DFT results

compound  space group  theory  result
NbCrSi  P-62m  DFT (r2SCAN)  unit cell volume (9 atoms) 132.0 Å³
CoNiB  Ima2  DFT (PBE)  unit cell volume (12 atoms) 104.2 Å³
GeSi2C2Sn  Imm2  DFT (LDA)  volume of the unit cell 175.4 Å³; number of formula units Z 2
potassium borohydride  P4/nmm  DFT (PBE)  unit cell volume (Z = 2) 145.1 Å³
Cs3Mg3BrCl8  Cm  SevenNet-0 (machine-learned potential)  unit cell volume (Z = 2) 879.5 Å³
Sc3WN5  C2/m  DFT (r2SCAN)  unit-cell volume 880.6 Å³; number of atoms in the cell 72
Ti10PdPt  C2/m  DFT (r2SCAN)  unit cell volume (Z = 2) 394.3 Å³
B1 lead sulfide  -  WC  cell volume 204.9 Å³; number of formula units Z 4; volume per atom 25.61 Å³
MgY2ScAs  P4/mmm  BLYP  volume of the unit cell (Z = 1) 155.0 Å³
In4GaSb5  Cm  DFT (PBE)  volume of the conventional unit cell 703.2 Å³; number of formula units Z 2
Sc3Zn7Ga2  R-3m  DFT (r2SCAN)  conventional cell volume (hexagonal axes) 590.0 Å³; number of atoms in the cell 36; volume per atom 16.39 Å³
CSi3  P3m1  DFT (PBE)  cell volume 59.63 Å³; number of atoms in the cell 4